DFT results

K2HfTaO6 (Fm-3m, no. 225), La replacing K (LaK), 1 in every 8 substituted | LDA | DOS within ~0.4 eV of E_F 0.358 states/eV per atom
ZnCd3SSe2Te (Cm, no. 8) | PBEsol | V/N 27.0 A^3/atom
YInSc2Al2N6 (Cm, no. 8) | RS-DDH | calculated band-gap energy 2.11 eV
ErCo2Si2 (I4/mmm, no. 139) | r²SCAN | EFG V_zz (Co) -3.56 ×10²¹ V/m² | EFG asymmetry (Co) 0.00 | size of the Co NMR quadrupolar coupling C_Q 36.2 MHz | highest nuclear quadrupole resonance frequency of cobalt 7.76 MHz | EFG V_zz (Si) 1.84 ×10²¹ V/m² | EFG asymmetry (Si) 0.00
La6SbSe5 (C2/m, no. 12) | r2SCAN+rVV10 | interband contribution to ε_2 at 0.5 eV 19 | interband contribution to ε_2 at 0.75 eV 5.7 | interband contribution to ε_2 at 1 eV 2.9 | interband contribution to ε_2 at 1.25 eV 1.9 | interband contribution to ε_2 at 1.5 eV 2.0 | interband contribution to ε_2 at 2 eV 2.2
ZrP2S6 (P42/m, no. 84) | r²SCAN | high-frequency dielectric constant ε_∞ 5.66 | ionic contribution to the dielectric constant 3.16 | optical index n 2.38 | Δn 0.386 | reflectance in the transparent region below the gap 0.166 | electronic polarizability 32.0 Å³ per formula unit
Mo(110) in contact with BeAl2O4(100) | r2SCAN+rVV10 with HSE06 band edges | n-type Schottky barrier height 4.30 eV
Ca2Pt6B (Fm-3m, no. 225) | r²SCAN | shear modulus μ 50.9 GPa | E-modulus 139 GPa | ν 0.36 | density 14.6 g/cm³ | K 170 GPa | universal elastic anisotropy index 0.04
LaNiPdSnSb (P4/nmm, no. 129) | r²SCAN | NN Ni–Sb separation 2.48 Å | NN Ni–Sn separation 2.58 Å | NN Pd–Sb separation 2.70 Å | NN La–Sb separation 3.37 Å
Ag2SiF7 (C2/c, no. 15) | r2SCAN+rVV10 | NN Si–F separation 1.66 Å | NN Ag–F separation 2.06 Å
Y4MgRu2Zn (R-3m, no. 166) | r²SCAN | shear modulus μ 28.7 GPa | E-modulus 77.2 GPa | ν 0.35 | density 6.22 g/cm³ | K 84.5 GPa | universal elastic anisotropy index 0.00
Pb6(BAs4O16)(AsO4) (P-4, no. 81) | r²SCAN (remark: without LO-TO splitting) | ω_max(Γ) 988 1/cm
ZnCu3 (Fm-3m, no. 225) | HSE06 (remark: without LO-TO splitting) | ω_max(Γ) 212 1/cm
GdRu2Ge2 (I4/mmm, no. 139) | r²SCAN | EFG V_zz (Gd) -19.0 ×10²¹ V/m² | EFG asymmetry (Gd) 0.00 | size of the Gd NMR quadrupolar coupling C_Q 585 MHz | highest nuclear quadrupole resonance frequency of gadolinium 292 MHz | EFG V_zz (Ru) 4.44 ×10²¹ V/m² | EFG asymmetry (Ru) 0.00
ZnCrTiS4 (Imma, no. 74) | r²SCAN | shear modulus μ 39.6 GPa | E-modulus 104 GPa | ν 0.31 | density 3.78 g/cm³ | K 90.1 GPa | universal elastic anisotropy index 0.23
Ba2Ca2As2O (I4/mmm), at 600 K | r2SCAN+rVV10 | 50% thermal conductivity accumulation frequency 43 1/cm | 90% thermal conductivity accumulation frequency 224 1/cm
LiNbO3-type zinc metagermanate | r²SCAN | heat of formation -1.69 eV/atom
Na2CoCl2F2 (C2/m, no. 12) | r2SCAN+U | effective density of states for holes at T = 300 K 6.9e+20 cm⁻³ | valence-band separation E_v1 − E_v2 within the VBM spin channel 0.16 eV | depth of the opposite-spin valence-band top below the VBM 0.21 eV
In2AlN3 (Cmc21, no. 36) | r2SCANh | heat of formation -0.61 eV/atom
Cs4Np3VS8 (R-3m, no. 166) | r2SCAN+rVV10 | neptunium site moment 3.45 Bohr magnetons | vanadium site moment 2.47 Bohr magnetons
Ba4PbSe5 (I4) | r2SCAN+rVV10 | NN Pb–Se separation 2.89 Å | NN Ba–Se separation 3.26 Å
RuIrGaAl (Pmmm, no. 47) | r²SCAN | interband contribution to ε_2 at 3 eV 12 | interband contribution to ε_2 at 5 eV 7.2
ZrCoNiZn (F222, no. 22), +3% equibiaxial strain in (110) | LDA | DOS within ~0.2 eV of E_F 0.627 states/eV per atom | ⟨v_F⟩ 3.435 10⁵ m/s
Mn3Ir4Al (Pmmm, no. 47) | r²SCAN | single-crystal elastic constant C44 92.9 GPa | single-crystal elastic constant C55 149 GPa | single-crystal elastic constant C66 153 GPa
BC8 silicon, P = 8 GPa | LDA | frequency of the lowest Γ-point optical mode (negative values denote imaginary frequencies) 124.7 1/cm
TaCrP4 (Cm) | r²SCAN | product of resistivity and electron mean free path along the least favourable axis 76.4 ×10⁻¹⁶ Ω m²
BaAgAs (P63/mmc, no. 194), Ba on the Ag site (BaAg), in the growth limit that most favours this defect | r2SCAN+rVV10 with HSE06 band edges | defect formation energy E^f for a mid-gap Fermi level 2.09 eV
Tl3Sm3HfS8 (R-3m, no. 166) | HSE06 (remark: 4f levels left out) | calculated smallest direct band-gap energy E_g,dir 1.67 eV | calculated band-gap energy (incl. SOC) 1.64 eV | calculated direct band gap with SOC 1.64 eV
strontium nickel tungstate (Sr2NiWO6) (C2/m, no. 12) | r2SCAN+U | size of the Ni NMR quadrupolar coupling C_Q 0.763 MHz | highest nuclear quadrupole resonance frequency of nickel 0.381 MHz | EFG V_zz (W) 2.02 ×10²¹ V/m² | EFG asymmetry (W) 0.46
Rb5SiO4(OH) (C2/m) | G₀W₀@r2SCAN | minimum direct gap from r²SCAN-based G₀W₀ 5.64 eV | lowest direct bandgap relative to the fundamental bandgap (one-shot GW from r2SCAN) 0.06 eV
amorphous Zn61Sn39 oxide | r2SCAN+rVV10 (remark: a learned potential made the glass; this method failed its lab check; its conductivities tend to be low) | κ at 300 K in the Allen-Feldman model 0.813 W/(m K) | α(300 K) 0.307 mm²/s
RbNaS (P4/nmm, no. 129), interstitial S (S_i) | r2SCAN+rVV10 with HSE06 band edges | number of singly occupied orbitals in the +2 charge state 0.00 | number of singly occupied orbitals in the +1 charge state 1 | number of singly occupied orbitals in the 0 charge state 0.00 | number of singly occupied orbitals in the -2 charge state 0.00